Calculated properties

Task: estimate the DFT (r2SCAN) result for cubic TaN.
Answer: unit cell volume 85.19 Å³, number of formula units Z 4 and volume per atom 10.65 Å³

Q: What does GFN1-xTB (tight binding) give for trigonal InGaN2 (P3m1, trigonal)?
A: The unit cell volume is 59.93 Å³ and the number of formula units Z is 1.